Calculated properties

In₆GaBi₂ [Amm2, no. 38]; r2SCAN+rVV10; plasma frequency: 5.34 eV; root-mean-square Fermi velocity: 8.34 ×10⁵ m/s; figure of merit ρ0λ: 15.4 ×10⁻¹⁶ Ω m²; smallest intraband plasma frequency: 5.19 eV; ħω_p (max): 5.47 eV; ρλ along the most favorable axis: 15.1 ×10⁻¹⁶ Ω m²